formula  space group  case  theory  Néel temperature from energy mapping [K]  experiment
Tl2FePdF6  P4/mmm  -  r²SCAN+U fit to orders, Monte Carlo  576  -
orthorhombic barium monoferrite  No. 36  -  r²SCAN+U fit to orders, Monte Carlo  724  Néel temperature = 880 K (orthorhombic)
orthorhombic MgMn3Te4  No. 43  transition: Néel  r²SCAN+rVV10 fit to orders, Monte Carlo  278  -
tetragonal CsMo2F7  No. 123  transition: Néel  r²SCAN+U fit to orders, Monte Carlo  145  -
trigonal Cs10Fe2O3Se5  No. 164  transition: Néel  r²SCAN+rVV10 fit to orders, Monte Carlo  619  -
cubic TlCoF6  No. 225  transition: Néel  r²SCAN+U fit to orders, Monte Carlo  37  -